Simulation summary

Compound; Symmetry; Theory; Result
galena (PbS); Fm-3m; hybrid DFT (HSE06); volume of the conventional unit cell (8 atoms) 212.6 Å³
Rh3Te4; C2/m; DFT (PBEsol); unit cell volume (Z = 2) 299.9 Å³
InAlPSb; R3m; DFT (PBEsol); "unit cell volume (hexagonal axes) 326.4 Å³; number of formula units Z 3; volume per atom 27.20 Å³"
rock-salt titanium nitride; Fm-3m; DFT (PBEsol); "unit cell volume 74.81 Å³; number of atoms in the cell 8"
In3NPSb; P3m1; DFT (r2SCAN); "volume of the unit cell 149.1 Å³; number of atoms in the cell 6; volume per atom 24.85 Å³"
Cs4Br9Cl3; Pmn21; r2SCAN+rVV10; "conventional cell volume 1153 Å³; number of formula units Z 2"
LaCuGa; Imm2; DFT (r2SCAN); unit-cell volume (Z = 4) 257.3 Å³
Ca3Co2Si4O14; C2/c; r2SCAN+U; "unit-cell volume 1075 Å³; number of formula units Z 4"
Sr3As4; Fdd2; r2SCAN+rVV10; volume of the conventional unit cell (56 atoms) 1583 Å³
Pa2CuAu3; Imm2; DFT (r2SCAN); unit cell volume (12 atoms) 240.7 Å³
beta-quartz germania; P6_222; MACE-MPA-0 (machine-learned potential); "conventional cell volume 150.9 Å³; number of formula units Z 3"
Fe2NiAl3; P4/mmm; DFT-LDA; "volume of the conventional unit cell 67.15 Å³; number of atoms in the cell 6"
Ru3Rh2Al5; P2/m; DFT (r2SCAN); cell volume (Z = 1) 132.2 Å³
CaNiCuSi2; I-4m2; DFT (PBEsol); "conventional cell volume 153.0 Å³; number of formula units Z 2; volume per atom 15.30 Å³"
TaIrPd4Pb2; I4/mmm; DFT (r2SCAN); "volume of the unit cell 316.6 Å³; number of formula units Z 2"
rock-salt indium nitride; Fm-3m; DFT (r2SCAN); unit cell volume (8 atoms) 101.4 Å³
Ni2ZrAl; Fm-3m; optB88-vdW; "volume of the conventional unit cell 229.1 Å³; number of atoms in the cell 16"
PbGe2SeTe2; I4/mmm; DFT-LDA; volume of the conventional unit cell (Z = 2) 312.6 Å³
Sc2ZnIn; P4/mmm; hybrid DFT (HSE06); "cell volume V 82.10 Å³; number of atoms in the cell 4; volume per atom 20.52 Å³"
ZrNbFe2Co2; Imm2; DFT (PBEsol); "volume of the conventional unit cell 154.5 Å³; number of atoms in the cell 12; volume per atom 12.88 Å³"
Ga2GeTe; I-42d; r2SCANh; "cell volume V 421.4 Å³; number of formula units Z 4; volume per atom 26.34 Å³"
Nowotny–Juza lithium zinc nitride; -; PET-OMAD-S (machine-learned potential); "unit cell volume 114.4 Å³; number of atoms in the cell 12"
AuCd-type MoPt; -; MEAM (force field); volume of the conventional unit cell (Z = 2) 59.22 Å³
LaNaOTe; P4/nmm; DFT (r2SCAN); "volume of the conventional unit cell 192.0 Å³; number of formula units Z 2; volume per atom 24.01 Å³"
Ga7Al24AsN32; Cm; r2SCANh; "conventional cell volume 1367 Å³; number of atoms in the cell 128"
Na2BiS3; P-1; DFT (r2SCAN); "conventional cell volume 290.6 Å³; number of atoms in the cell 12; volume per atom 24.22 Å³"
In3P2Sb; P3m1; PET-OMAD-S (machine-learned potential); unit-cell volume (6 atoms) 169.3 Å³
Ca5Hg3; I4/mcm; DFT (r2SCAN); cell volume (Z = 4) 978.9 Å³
PdBi; P6_3/mmc; DFT (PBE); "cell volume 92.91 Å³; number of atoms in the cell 4; volume per atom 23.23 Å³"
Zr3Ru3As2P; P-62m; DFT (r2SCAN); "conventional cell volume 143.9 Å³; number of atoms in the cell 9"
NaLiSe2; P3m1; DFT (PBEsol); "volume of the conventional unit cell 175.8 Å³; number of atoms in the cell 8"
CuNiGa4S8; P1; DFT (r2SCAN); "unit cell volume 284.5 Å³; number of atoms in the cell 14"